Formula, Space group, System, Functional, Remark, Result
strontium tin sulfide (SrSnS2), "Cm, #8", holes in the valence band, HSE06 + spin-orbit coupling, -, Seebeck coefficient at 300 K (doping 1e+18 per cm³) 352 μV/K; Seebeck coefficient at 300 K (doping 1e+19 per cm³) 162 μV/K; Seebeck coefficient at 300 K (doping 1e+20 per cm³) 50 μV/K
MgSSeZn, "P3m1, #156", -, HSE, -, calculated least direct gap 3.05 eV; calculated band gap with spin-orbit coupling 2.92 eV; density 3.62 g/cm³; energy above competing phases 19 meV/atom
LiTmSiO4, Pnma, -, r2SCAN shifted to the HSE06 gap, -, refractive index at 589 nm (along a) 1.72; refractive index at 589 nm (along b) 1.71; refractive index at 589 nm (along c) 1.70
B2O3-I, -, -, r²SCAN, -, net moment 0.00 μB/atom
gallium selenide (GaSe2), "P1, #1", "point defect Sb_{Se}, Wyckoff position 1a (0.4, 0.49, 0.43)", r2SCAN+rVV10 with HSE06 band edges, -, transition level above valence band (+1/0) 0.76 eV; transition level below conduction band (+1/0) 0.84 eV; transition level above valence band (0/-1) 1.00 eV; transition level below conduction band (0/-1) 0.60 eV
GeSn5V6, "P3m1, #156", -, LDA, doubtful, net moment 0.06 μB/atom
AlAs6B2GaIn2, "P1, #1", -, HSE, -, calculated band gap 0.98 eV
Y-Co-Zn compound YCo2Zn5, "Immm, #71", -, r²SCAN, -, states at the Fermi level 0.40 per eV per atom
TiAl, Fd-3m, -, LDA, -, net moment 0.00 μB/atom
Cu3SbSe4, "I-42m, #121", electrons in the conduction band, r2SCAN + spin-orbit coupling, "The undoped crystal's own electrons and holes change the coefficient by 10 μV/K or more up to 10²¹ per cm³ at 300 K, up to 10²¹ at 600 K and up to 10²¹ at 900 K, and the second set's often at heavier doping and lower temperature too. Those values, of which some even have their sign reversed, hang on the overlap, and on giving electrons and holes the same relaxation time. r2SCAN can close a real gap. HSE06 gives these bands no gap", Seebeck coefficient at 300 K (doping 1e+18 per cm³) 22 μV/K; Seebeck coefficient at 300 K (doping 1e+19 per cm³) 22 μV/K; Seebeck coefficient at 300 K (doping 1e+20 per cm³) 21 μV/K; Seebeck coefficient at 300 K (doping 1e+21 per cm³) 4 μV/K
hcp Kr, -, under an applied pressure of 1.5 GPa, PET-OMat-S+D3(BJ) (machine-learned potential), -, volume 39.4 Å³/atom
KCa2AtO6, R3, -, r2SCAN shifted to the HSE06 gap, -, refractive index at 589 nm (across c) 1.91; refractive index at 589 nm (along c) 1.89
strontium tin selenide (Sr3SnSe4), "Cmmm, #65", -, r²SCAN, -, density 4.786 g/cm³; mean distance to the nearest neighbour 3.104 Å; lattice constant a 8.816 Å; lattice constant b 12.46 Å; lattice constant c 4.405 Å; mean distance from the Sr site to its 6 nearest neighbours 3.124 Å
magnesium scandium aluminum oxide (MgScAlO4), "Imma, #74", -, MACE-MPA-0 (machine-learned potential), -, energy of formation -3.23 eV/atom
La2AlSn2, Immm, -, r²SCAN, -, unscreened plasma energy of free electrons 3.32 eV; least unscreened plasma energy over polarisations 2.28 eV; lowest plasmon 12.56 eV; sunlight absorbed by an opaque piece 46 %; daylight through a 10 nm film 23 %; width of hyperbolic range 0.00 eV
calcium cadmium iodide (Ca2CdI6), "P-31m, #162", "2D sheet, 2 ML", MACE-MPA-0+D3(BJ) (machine-learned potential), -, cleavage energy 0.18 J/m2
RbMg4Mn6O15, Im-3m, "(100) surface, ending in 4 O over Mg4Mn2", r²SCAN, -, work function 4.90 eV
manganese chromium telluride (Mn3CrTe4), "P-3m1, #164", -, r²SCAN, -, unscreened plasma energy of free electrons 1.28 eV; least unscreened plasma energy over polarisations 1.15 eV; lowest plasmon 16.34 eV; sunlight absorbed by an opaque piece 63 %; daylight through a 10 nm film 37 %; width of hyperbolic range 0.00 eV
NdPtI, P-3m1, -, r2SCAN+rVV10, -, energy of formation -1.36 eV/atom
LiAc2FeO6, Fm-3m, -, r2SCAN+U shifted to the HSE06 gap, -, onset of direct absorption at 10 per μm 3.23 eV; direct absorption at 589 nm 0.00 per μm; efficiency of an ideal solar cell 0.5 μm thick by direct absorption 4.4 %
CdPb3SSe2Te, "Amm2, #38", -, SevenNet-0 (machine-learned potential), -, volume 30.0 Å³/atom
AsNpS, "P21/m, #11", -, r²SCAN, -, net moment 1.32 μB/atom
lanthanum copper selenide (LaCuSe2), "P21/c, #14", "point defect V_{Cu}, at the allowed chemical potentials that minimize its formation energy", r2SCAN with HSE06 band edges, -, formation energy with Fermi level in mid gap -0.20 eV
Al2Be3O18Si6, "P6/mcc, #192", -, r²SCAN, -, "rms displacement at 298 K (O, c) 0.084 Å; rms displacement at 298 K (O, perpendicular to c) 0.077 Å"
GeTe4Zn2, "I-42m, #121", -, HSE06 + spin-orbit coupling, -, undoped Seebeck coefficient (600 K) 4 μV/K; undoped Seebeck coefficient (900 K) 18 μV/K
BrF2Rb, "P63/mmc, #194", -, r²SCAN, -, energy above hull 0.0 meV/atom; cohesive energy 2.83 eV/atom; density 3.13 g/cm³
EuGe2Mo2N, "P4/mmm, #123", -, r²SCAN, -, "electrons per atom (filled shells, Ge 4s) 1.2; band centre from the Fermi level (filled shells, Ge 4s) -9.53 eV; electrons per atom (filled shells, Ge 4p) 2.7; band centre from the Fermi level (filled shells, Ge 4p) -3.44 eV; electrons per atom (filled shells, N 2p) 4.0; band centre from the Fermi level (filled shells, N 2p) -5.54 eV"
niobium vanadium carbide (Nb2V2C3), "C2/m, #12", -, PET-MAD-S 1.6 (machine-learned potential), -, volume 11.3 Å³/atom
HfNiGe, P-6m2, -, r²SCAN, -, density of states within about 0.4 eV of the Fermi level 0.468 states/eV per atom
orthorhombic Ba2O4Si, "Pnma, #62", point defect O_{i}, HSE, further charges may be stable, transition level above valence band (+1/0) 0.96 eV; transition level below conduction band (+1/0) 5.46 eV; transition level above valence band (0/-2) 3.00 eV; transition level below conduction band (0/-2) 3.42 eV
Ca-Au compound Ca6Au5, "Immm, #71", -, r²SCAN, -, net moment 0.00 μB/atom
tantalum fluoride (TaF), "P-1, #2", -, r²SCAN, -, energy of formation -1.99 eV/atom